formula & space group & functional & remark & result \\
\hline
Ti2TaCu2 & I4/mmm, #139 & r2SCAN+rVV10 & - & net moment 0.00 μB/formula unit \\
Cs3UCl7 & Cm, #8 & r2SCAN+U & - & total magnetic moment 2.00 μB/formula unit \\
CePdZn & P-62m, #189 & DFT (r2SCAN) & - & net magnetic moment 0.00 μB/formula unit \\
TiNb4Al & P4/mmm, #123 & DFT-LDA & - & net magnetic moment 0.00 μB per formula unit \\
RbRhF6 & R-3m & SCAN+rVV10 & another spin order may be lower & total spin moment 2.0 μB per formula unit \\
Rb2KEuI6 & C2/m & r2SCAN+rVV10 & - & total magnetic moment 6.0 μB per formula unit \\
CrSO4·3H2O & Cc, #9 & r2SCAN+U & - & net magnetic moment 0.00 μB per formula unit \\
GdYP2 & R-3m, #166 & DFT (r2SCAN) & - & total spin moment 7.0 μB per formula unit \\
MgTaCo2 & P4/mmm, #123 & r2SCAN+SOC & other calculations of this phase find no net moment & total spin moment per formula unit 1.31 μB \\
KLuW2O8 & C2/c, #15 & DFT (r2SCAN) & - & net moment 0.00 μB/formula unit \\
double perovskite Ba2CoReO6 & - & r2SCAN+U & - & magnetic moment per formula unit 2.0 μB \\
SbI & C2/m, #12 & optB86b-vdW & - & net magnetic moment 0.00 μB per formula unit \\
Ba3ZnB5O10(PO4) & Pmn21, #31 & DFT (r2SCAN) & - & net magnetic moment 0.00 μB per formula unit \\
AgCuF3 & Pbam, #55 & r2SCAN+U & - & net moment 0.00 μB/formula unit \\
Cs2SrCaBi2 & P21/m & DFT (r2SCAN) & - & total magnetic moment 0.00 μB per formula unit \\
η-AuSn4 & Ccce, #68 & DFT (PBEsol) & - & total magnetic moment 0.00 μB per formula unit \\
CrHfF6 & I4/mmm, #139 & r2SCAN+U & - & net magnetic moment 0.00 μB per formula unit \\
HgSc2HfS6 & C2/m, #12 & DFT (r2SCAN) & - & M_tot per f.u. 0.00 Bohr magnetons \\
Mn2Pd5Au5 & C2/m & DFT (r2SCAN) & - & total magnetic moment per formula unit 9.39 μB \\
MgOs2O6 & P42/mnm, #136 & DFT (r2SCAN) & - & total magnetic moment per formula unit 0.00 μB \\
Cu2CrOsO6 & R3 & DFT (r2SCAN) & the magnetic order is undecided & total magnetic moment 2.0 μB/formula unit \\
Ga2W6N9 & P-62m, #189 & DFT (r2SCAN) & - & total spin moment 0.00 μB per formula unit \\
Ba2Ir3O8 & C2/m & DFT (r2SCAN) & - & net moment 0.00 μB/formula unit \\
CuMoS2 & Pc, #7 & r2SCAN+rVV10 & - & magnetic moment 0.00 μB/formula unit \\
CrTi2O5 & Cmmm, #65 & r2SCAN+U & - & magnetic moment 0.00 μB per formula unit \\
CsRb2Fe2F7 & I4/mmm, #139 & DFT (r2SCAN) & - & magnetic moment 0.00 μB/formula unit \\
Sb2RuFeO6 & P4/mmm, #123 & MS2 & doubtful: the run may have ended in a false, metastable or unconverged electronic or spin state; another spin order may be lower & total magnetic moment 2.19 μB/formula unit \\
Nd2NiO4 & Immm, #71 & r2SCAN+U & 4f moments left out & net magnetic moment 0.00 μB per formula unit \\
Sr2YWO6 & C2/m, #12 & r2SCAN+U & - & magnetic moment 0.00 μB/formula unit \\
Li2SeO4 & R-3 & DFT (r2SCAN) & - & M_tot per f.u. 0.00 Bohr magnetons \\
K2MgF4 & I4/mmm & rev-vdW-DF2 & - & magnetic moment 0.00 μB per formula unit \\
Li2B2Se5 & C2/c, #15 & r2SCAN+rVV10 & - & total spin moment 0.00 μB/formula unit \\